{"formula": "tetragonal KInTe2", "sg": "I4/mcm", "case": "(110) surface, top layer a half-occupied layer of K, then Te, from the bulk band edges", "xc": "r²SCAN+rVV10", "CBM depth below vacuum [eV]": 2.27}
{"formula": "orthorhombic TaNbMn", "sg": "Imma", "case": "spins antiparallel between neighbouring (001) planes", "xc": "DFT-r2SCAN", "remark": "doubtful: it includes the strain energy of another functional's geometry", "ΔE vs. FM start [meV per Mn atom]": -36.32}
{"formula": "tetragonal Zr5MoRh4", "sg": "P4/mmm", "xc": "DFT-r2SCAN", "electronic density of states at the Fermi level N(E_F) [per eV per atom]": 0.68}
{"formula": "cubic PtAlSn", "sg": "F-43m", "xc": "DFT-r2SCAN", "L*": 62, "colour parameter a*": 21, "color parameter b*": -9, "C* value in CIELAB color space": 23}
{"formula": "orthorhombic YbNiSi2", "sg": "Cmcm", "xc": "DFT-r2SCAN", "Im ε_inter at ħω = 3 eV": 11, "Im ε_inter at ħω = 5 eV": 8.7}
{"formula": "tetragonal Cu2PtSiSe4", "sg": "I-42m", "xc": "DFT-HSE06", "atomic volume [Å3/atom]": 21.2}
{"formula": "TiMnCoGe", "sg": "F-43m", "xc": "DFT-r2SCAN", "formation energy per atom [eV/atom]": -0.35}
{"formula": "rhombohedral CaY2ZrO6", "sg": "R3", "case": "Y vacancy, on the 3a site, fractional coordinates 0, 0, 0.72", "xc": "r²SCAN with HSE06 band edges", "number of singly occupied orbitals in the +1 charge state": 0.00, "number of singly occupied orbitals in the 0 charge state": 1, "number of singly occupied orbitals in the -1 charge state": 0.00, "number of singly occupied orbitals in the -2 charge state": 1, "number of singly occupied orbitals in the -3 charge state": 0.00}